compound & symmetry & case & theory & magnetization M [μ_B/atom] \\
\hline
MnCuAu5 & P4/mmm & - & r2SCAN & 0.00 \\
orthorhombic AmEu₃Mn₂O₈ & Amm2 & - & r2SCAN+U & 0.00 \\
trigonal CuNiTe₂ & P3m1 & - & r2SCAN & 0.00 \\
delta-MoN & P63mc & - & r2SCANh & 0.00 \\
BaCr5S8 & C2/m & - & r2SCAN & 0.00 \\
tetragonal GeN₂ & I4̄m2 & - & r2SCAN & 0.00 \\
orthorhombic GeSe₆Si₂ & Cmce & - & r2SCAN+rVV10 & 0.00 \\
K5O & Cmcm & - & r2SCAN & 0.00 \\
trigonal NTaTi & P3m1 & - & r2SCAN & 0.00 \\
TiPd2Co & P4/mmm & - & MS2 & 0.21 \\
trigonal CuMnNaSe₂ & P3m1 & - & r2SCAN & 1.00 \\
FeSn2 & Fddd & - & r2SCAN & 0.77 \\
CeYH2I4 & P-6m2 & - & r2SCAN+rVV10 & 0.12 \\
monoclinic S₃Ta & P2₁/m & - & r2SCAN+rVV10 & 0.00 \\
NiPtAuZn & P4/mmm & 1 + 1 superlattice & PBEsol & 0.08 \\
tetragonal Al₈CoFe₄NiPd₂ & P4/mmm & - & r2SCAN+rVV10 & 0.14 \\
La8SnAs5 & I-4 & - & r2SCAN+rVV10 & 0.00 \\
tetragonal CdNa₂S₄Sn & I4̄ & - & r2SCAN & 0.00 \\
tetragonal CeGe₄Mn₂O₁₂ & P4/nbm & - & r2SCAN+U & 0.00 \\
tetragonal Co₃NiPd₂Pt₂ & I4̄m2 & (100) in-plane biaxial strain of -1.5% & HSE06 & 1.13 \\
rhombohedral Ge₆₄Pt & R3̄m & - & r2SCAN+rVV10 & 0.00 \\
alpha-CsFO₂S & - & - & r2SCAN & 0.00 \\
triclinic Ca₂Fe₃Na₅O₂₄P₆ & P1 & - & r2SCAN+U & 0.00 \\
orthorhombic Bi₂MoO₅ & Pca2₁ & - & r2SCAN+rVV10 & 0.00 \\
Cr2CoNi2Be20Al5 & I-4m2 & - & r2SCAN & 0.15 \\
monoclinic As₃Ba₂Fe₂GeZn₂ & Pm & - & r2SCAN & 0.00 \\
SrNi & P63/mmc & on the lattice of BaNi & LDA & 0.04 \\
hexagonal I₃P & P6₃ & - & r2SCAN & 0.00 \\
trigonal PtSe₂Th & P3m1 & - & rev-vdW-DF2 & 0.00 \\
orthorhombic FeScZr₂ & Immm & - & r2SCAN & 0.00 \\
monoclinic AgBr₆Zr & C2/m & - & r2SCAN+rVV10 & 0.00 \\
tetragonal EuP₂Pd₂ & I4/mmm & - & r2SCAN & 0.00 \\